First-principles data

At the PBEsol level, In3GaAs3Sb in Pm, no. 6 (+1.5% uniaxial strain along [001]) shows a lowest zone-center optical phonon frequency (negative if imaginary) of 31.00 cm^-1.

At the Stillinger-Weber (force field) level, Zn2Cd2Se3Te in Pm, no. 6 shows a lowest zone-center optical phonon frequency (negative if imaginary) of 67.14 cm^-1.

According to PET-OMat-S (machine-learned potential), BaEu4Cd in P4/mmm has a lowest zone-center optical phonon frequency (negative if imaginary) of 29.85 cm^-1.

At the MACE-MPA-0 (machine-learned potential) level, BeHgSi2As4 in I-4, no. 82 shows a lowest zone-center optical phonon frequency (negative if imaginary) of 50.19 cm^-1.

According to PET-OMat-S (machine-learned potential), NbPd2 in Immm, no. 71 (at 2 GPa) has a lowest zone-center optical phonon frequency (negative if imaginary) of 129.9 cm^-1.

At the HSE06 level, CaHOF in R3m, no. 160 (+1.6% biaxial strain in the (0001) plane, other dimensions held) shows a lowest zone-center optical phonon frequency (negative if imaginary) of 223.3 cm^-1.

At the HSE06 level, L12 TiPd3 (+3% uniaxial strain along [111], other dimensions held) shows a lowest zone-center optical phonon frequency (negative if imaginary) of 87.64 cm^-1.

According to HSEsol, CsPtH2 in Cmcm, no. 63 (on the lattice of FrPtH2) has a lowest zone-center optical phonon frequency (negative if imaginary) of 10.17 cm^-1.

According to PET-OMAD-S (machine-learned potential), MgNbPd6 in P4/mmm, no. 123 has a lowest zone-center optical phonon frequency (negative if imaginary) of 108.2 cm^-1.

At the r2SCAN level, Sc2In2GaN5 in C2/m shows a lowest zone-center optical phonon frequency (negative if imaginary) of 112.2 cm^-1.

According to r2SCAN+D4, Rb4SSe in P4/mmm, no. 123 has a lowest zone-center optical phonon frequency (negative if imaginary) of 50.62 cm^-1, a mean high-frequency relative permittivity of 3.050, a polarization-averaged long-wavelength refractive index of 1.746 and a refractive index difference n_e − n_o of 0.001.

At the HSE06 level, RbAgH2I4 in I222, no. 23 shows a lowest zone-center optical phonon frequency (negative if imaginary) of -40.70 cm^-1.

According to PBEsol, Ca2RhAl3 in R-3m, no. 166 has a lowest zone-center optical phonon frequency (negative if imaginary) of 115.9 cm^-1, an e-ph resistivity at 300 K (I ∥ ab) of 22.02 uOhm cm, a phonon contribution to the c-axis resistivity at 300 K of 17.28 uOhm cm, an electron-phonon coupling constant λ of 0.345 and a 300 K electron mean free path of 8.254 nm.

At the SevenNet-0 (machine-learned potential) level, PtAlO2 in R-3m, no. 166 shows a lowest zone-center optical phonon frequency (negative if imaginary) of 106.8 cm^-1.

According to r2SCAN, Ta2MoN3 in P-62c, no. 190 has a lowest zone-center optical phonon frequency (negative if imaginary) of 141.5 cm^-1.

According to LDA, Sb4Te4SeS in P2/m, no. 10 has a lowest zone-center optical phonon frequency (negative if imaginary) of 48.32 cm^-1.

At the GFN1-xTB (tight binding) level, In2GaAlP4 in Pm (-2% uniaxial strain along [010]) shows a lowest zone-center optical phonon frequency (negative if imaginary) of 42.85 cm^-1.

According to r2SCAN, Rb2CuAuO4 in Amm2, no. 38 has a lowest zone-center optical phonon frequency (negative if imaginary) of 63.20 cm^-1.

At the PBEsol level, SrRu2GeAs in I4mm (+2% biaxial strain in the (001) plane) shows a lowest zone-center optical phonon frequency (negative if imaginary) of 114.6 cm^-1.

According to HSE06, BaSr2Cd in I4/mmm has a lowest zone-center optical phonon frequency (negative if imaginary) of 40.89 cm^-1.

According to PBEsol, TaNb2Ge6 in C222 has a lowest zone-center optical phonon frequency (negative if imaginary) of 90.04 cm^-1, an electron-phonon coupling constant λ of 0.579 and a 300 K electron mean free path of 4.453 nm.

According to r2SCAN, Ba2CdO3 in Immm, no. 71 has a lowest zone-center optical phonon frequency (negative if imaginary) of -137.5 cm^-1, a mean high-frequency relative permittivity of 4.475 and a polarization-averaged long-wavelength refractive index of 2.115.

At the PBEsol level, InGa6P7 in I-4m2, no. 119 shows a lowest zone-center optical phonon frequency (negative if imaginary) of 53.51 cm^-1, a mean high-frequency relative permittivity of 10.79, an average lattice thermal conductivity at 300 K of 45.37 W m⁻¹ K⁻¹, a lattice thermal conductivity perpendicular to the c axis at 300 K of 54.35 W m⁻¹ K⁻¹, an average κ_L at 300 K (isotopically pure) of 48.07 W m⁻¹ K⁻¹ and a polarization-averaged long-wavelength refractive index of 3.285.

At the PBEsol level, PbSnSSe in R3m, no. 160 (at 4.5 GPa) shows a lowest zone-center optical phonon frequency (negative if imaginary) of 75.20 cm^-1.

According to r2SCAN, Mn2InC2 in Cmmm, no. 65 (remark: not the ground state; doubtful) has a lowest zone-center optical phonon frequency (negative if imaginary) of 54.76 cm^-1.

According to PBEsol, SrCoO6Br in P312, no. 149 (+1% uniaxial strain along [0001], other dimensions held) has a lowest zone-center optical phonon frequency (negative if imaginary) of 119.7 cm^-1.

According to HSE03, LaPtAs in I41md, no. 109 has a lowest zone-center optical phonon frequency (negative if imaginary) of 43.97 cm^-1.

According to PBEsol, NaCu3O2 in P2, no. 3 has a lowest zone-center optical phonon frequency (negative if imaginary) of 35.54 cm^-1.

At the rVV10 level, GaSb3STe5 in R3m, no. 160 (at 2 GPa) shows a lowest zone-center optical phonon frequency (negative if imaginary) of 23.46 cm^-1.

At the HSE06 level, Ra2HgSeO6 in Fm-3m shows a lowest zone-center optical phonon frequency (negative if imaginary) of 62.86 cm^-1.

According to LDA, CdI2-type SiS2 in P-3m1 (+3% biaxial strain in the (0001) plane, other dimensions held) has a lowest zone-center optical phonon frequency (negative if imaginary) of 230.8 cm^-1.

At the PBEsol level, AlB5P5As in Pm, no. 6 shows a lowest zone-center optical phonon frequency (negative if imaginary) of 48.70 cm^-1.